Computed values

- Sc₃Zn₁₁ in Immm: DFT-r2SCAN optical absorption per unit volume of a small spherical particle in water between 400 and 700 nm 18 μm²/μm³, optical absorption per unit volume of a small spherical particle in water between 700 and 1350 nm 4.7 μm²/μm³
- Hg₂BC₂ in I4/mmm: PET-OMat-S (machine-learned potential) (remark: without LO-TO splitting) maximum zone-center phonon frequency (no LO-TO splitting) 1389 cm⁻¹
- In₂HfF₁₁ in Ibam: DFT-r2SCAN V/N 14.0 Å3/atom
- KTiVBr₆ in C2/c: r²SCAN+U+rVV10 net magnetization 0.44 μB/atom